Compound & Symmetry & Method & Result \\
\hline
GaAl2P3 & Imm2 & DFT-PBEsol & polycrystalline transverse sound velocity 4.038 km/s; Debye temperature from elastic constants 489.7 K \\
Ra₂AgF₈ & Immm & DFT-HSE06 & largest sphere-integrated F moment magnitude 0.48 μB \\
Zr₃Pd₂CuAl₃ & P-62m & DFT-r2SCAN & Vzz at the Al nucleus -1.29 ×10²¹ V/m²; asymmetry parameter of the electric field gradient at Al 0.67; absolute value of eQV_zz/h at the aluminum nucleus 4.56 MHz; highest NQR transition frequency for Al 1.28 MHz \\
NiCu₆Ga & I4/mmm & DFT-r2SCAN & ε1 at 633 nm -13; imaginary part of the dielectric function at 633 nm 14 \\